Computed values

## ZnIn2GeN4 (space group I-42m), electron transport
r2SCAN with spin–orbit coupling results
remark: The undoped crystal's own electrons and holes change the coefficient by 10 μV/K or more up to 10¹⁸ per cm³ at 900 K, and the second set's often at heavier doping and lower temperature too. Those values hang on the gap, and on giving electrons and holes the same relaxation time. r2SCAN usually makes a gap too narrow. HSE06 gives these bands a gap of 1.54 eV
highest power factor over relaxation time (300 K): 1.2 ×10¹⁰ W/(m K² s)
highest power factor over relaxation time (600 K): 3.3 ×10¹⁰ W/(m K² s)
highest power factor over relaxation time (900 K): 6.0 ×10¹⁰ W/(m K² s)

## Ba3SrSn2 (space group Ibam), holes
r2SCAN with spin–orbit coupling results
remark: The undoped crystal's own electrons and holes change the coefficient by 10 μV/K or more up to 10¹⁸ per cm³ at 300 K, up to 10¹⁹ at 600 K and up to 10²⁰ at 900 K, and the second set's often at heavier doping and lower temperature too. Those values hang on the gap, and on giving electrons and holes the same relaxation time. r2SCAN usually makes a gap too narrow
highest power factor over relaxation time (with a coefficient of at least 100 microvolt per K, 300 K): 2.6 ×10¹⁰ W/(m K² s)

## orthorhombic-I ZrO2, electron transport
HSE06 with spin–orbit coupling results
highest power factor over relaxation time (300 K): 16 ×10¹⁰ W/(m K² s)
highest power factor over relaxation time (600 K): 37 ×10¹⁰ W/(m K² s)
highest power factor over relaxation time (900 K): 51 ×10¹⁰ W/(m K² s)

## chalcopyrite CdSnSb2, electron transport
r2SCAN with spin–orbit coupling results
remark: The undoped crystal's own electrons and holes change the coefficient by 10 μV/K or more up to 10¹⁸ per cm³ at 300 K, up to 10¹⁹ at 600 K and up to 10¹⁹ at 900 K, and the second set's often at heavier doping and lower temperature too. Those values hang on the gap, and on giving electrons and holes the same relaxation time. r2SCAN usually makes a gap too narrow
highest power factor over relaxation time (with a coefficient of at least 100 microvolt per K, 300 K): 9.1 ×10¹⁰ W/(m K² s)

## Ni2In-type SrF2 (space group P63/mmc), electrons
HSE06 with spin–orbit coupling results
highest power factor over relaxation time (300 K): 3.1 ×10¹⁰ W/(m K² s)
highest power factor over relaxation time (600 K): 8.8 ×10¹⁰ W/(m K² s)
highest power factor over relaxation time (900 K): 16 ×10¹⁰ W/(m K² s)

## BeZnSn2As4 (space group I-4), electron transport
r2SCAN with spin–orbit coupling results
remark: The undoped crystal's own electrons and holes change the coefficient by 10 μV/K or more up to 10¹⁸ per cm³ at 900 K, and the second set's often at heavier doping and lower temperature too. Those values hang on the gap, and on giving electrons and holes the same relaxation time. r2SCAN usually makes a gap too narrow. HSE06 gives these bands a gap of 1.09 eV
highest power factor over relaxation time (with a coefficient of at least 100 microvolt per K, 300 K): 5.1 ×10¹⁰ W/(m K² s)
highest power factor over relaxation time (with a coefficient of at least 100 microvolt per K, 600 K): 36 ×10¹⁰ W/(m K² s)

## Na4OI2 (space group I4/mmm), electrons
HSE06 with spin–orbit coupling results
highest power factor over relaxation time (300 K): 2.2 ×10¹⁰ W/(m K² s)
highest power factor over relaxation time (600 K): 6.1 ×10¹⁰ W/(m K² s)
highest power factor over relaxation time (900 K): 11 ×10¹⁰ W/(m K² s)

## LuAlO3 (space group I4/mcm), electron transport
r2SCAN with spin–orbit coupling results
highest power factor over relaxation time (300 K): 3.7 ×10¹⁰ W/(m K² s)
highest power factor over relaxation time (600 K): 10 ×10¹⁰ W/(m K² s)
highest power factor over relaxation time (900 K): 18 ×10¹⁰ W/(m K² s)

## TlBa2SbO6 (space group Fm-3m), electrons
r2SCAN with spin–orbit coupling results
remark: The undoped crystal's own electrons and holes change the coefficient by 10 μV/K or more up to 10¹⁹ per cm³ at 600 K and up to 10¹⁹ at 900 K, and the second set's often at heavier doping and lower temperature too. Those values hang on the gap, and on giving electrons and holes the same relaxation time. r2SCAN usually makes a gap too narrow. HSE06 gives these bands a gap of 1.10 eV
highest power factor over relaxation time (300 K): 1.3 ×10¹⁰ W/(m K² s)
highest power factor over relaxation time (600 K): 3.5 ×10¹⁰ W/(m K² s)
highest power factor over relaxation time (900 K): 6.2 ×10¹⁰ W/(m K² s)

## YInTeO6 (space group P-31c), electron transport
r2SCAN with spin–orbit coupling results
highest power factor over relaxation time (300 K): 2.7 ×10¹⁰ W/(m K² s)
highest power factor over relaxation time (600 K): 7.1 ×10¹⁰ W/(m K² s)
highest power factor over relaxation time (900 K): 13 ×10¹⁰ W/(m K² s)

## AlGeSe (space group R-3m), holes in the valence band
HSE06 with spin–orbit coupling results
highest power factor over relaxation time (300 K): 4.4 ×10¹⁰ W/(m K² s)
highest power factor over relaxation time (600 K): 12 ×10¹⁰ W/(m K² s)
highest power factor over relaxation time (900 K): 21 ×10¹⁰ W/(m K² s)

## Ca3SnH2 (space group Cmcm), electron transport
r2SCAN with spin–orbit coupling results
remark: The undoped crystal's own electrons and holes change the coefficient by 10 μV/K or more up to 10¹⁸ per cm³ at 600 K and up to 10¹⁹ at 900 K, and the second set's often at heavier doping and lower temperature too. Those values hang on the gap, and on giving electrons and holes the same relaxation time. r2SCAN usually makes a gap too narrow. HSE06 gives these bands a gap of 0.51 eV
highest power factor over relaxation time (300 K): 3.2 ×10¹⁰ W/(m K² s)
highest power factor over relaxation time (600 K): 8.5 ×10¹⁰ W/(m K² s)
highest power factor over relaxation time (900 K): 14 ×10¹⁰ W/(m K² s)

## Ba2MgSi2O7 (space group P-42_1m), holes in the valence band
r2SCAN with spin–orbit coupling results
remark: The holes are so heavy that they may hop rather than move in bands, which the calculation assumes
highest power factor over relaxation time (300 K): 8.9 ×10¹⁰ W/(m K² s)

## MgP2 (space group Cmce), electron transport
HSE06 with spin–orbit coupling results
highest power factor over relaxation time (300 K): 6.7 ×10¹⁰ W/(m K² s)
highest power factor over relaxation time (600 K): 25 ×10¹⁰ W/(m K² s)
highest power factor over relaxation time (900 K): 52 ×10¹⁰ W/(m K² s)

## Pb2(HF2)(PF6)F2 (space group P-1), electron transport
r2SCAN with spin–orbit coupling results
highest power factor over relaxation time (300 K): 11 ×10¹⁰ W/(m K² s)
highest power factor over relaxation time (600 K): 17 ×10¹⁰ W/(m K² s)
highest power factor over relaxation time (900 K): 19 ×10¹⁰ W/(m K² s)

## elpasolite K2NaYF6, electron transport
r2SCAN with spin–orbit coupling results
highest power factor over relaxation time (300 K): 3.1 ×10¹⁰ W/(m K² s)
highest power factor over relaxation time (600 K): 8.8 ×10¹⁰ W/(m K² s)
highest power factor over relaxation time (900 K): 16 ×10¹⁰ W/(m K² s)